Formula  Space group  Method  Result
MoNi2Al  #123  r2SCAN  cell volume (Z = 1) 49.11 Å³
Ta6NbMo5  #71  r²SCAN+rVV10  cell volume 401.2 Å³; number of atoms in the cell 24; volume per atom 16.72 Å³
MnTe (manganese(II) telluride)  #194  PBEsol  cell volume 84.52 Å³; number of formula units Z 2
ZrNbCN  #51  PBEsol  cell volume (8 atoms) 91.24 Å³
ZrHf2O6  #21  PBEsol  cell volume (18 atoms) 442.5 Å³
Ba2GaNbO6  #225  CHGNet 0.3.0 (machine-learned potential)  cell volume 545.8 Å³; number of formula units Z 4
LiAc2Ir3  #166  PBE  cell volume (hexagonal axes) 364.7 Å³; number of atoms in the cell 18
Mo2CrRuN4  #164  MACE-MPA-0 (machine-learned potential)  cell volume 76.35 Å³; number of atoms in the cell 8; volume per atom 9.544 Å³
LiI (lithium iodide)  #194  vdW-DF-C09  cell volume 103.1 Å³; number of atoms in the cell 4; volume per atom 25.77 Å³
CsTl2InCl6  R3  HSE06  cell volume (hexagonal axes, Z = 3) 1092 Å³
LaVO3  Pnma  r²SCAN+U  cell volume (20 atoms) 242.8 Å³; volume per atom 12.14 Å³
monoclinic zinc molybdate  -  r2SCAN  cell volume (Z = 2) 130.8 Å³; volume per atom 10.90 Å³
BeHg3TeS3  Amm2  PBEsol  cell volume (Z = 2) 390.0 Å³; volume per atom 24.38 Å³
Cu2ZnSiSSe3  #9  PET-OMAD-S (machine-learned potential)  cell volume (32 atoms) 635.9 Å³
ordered In0.75Ga0.25Sb  #215  HSEsol  cell volume 259.0 Å³; number of atoms in the cell 8
CaCO3 (calcium carbonate)  #19  PBE  cell volume 254.4 Å³; number of formula units Z 4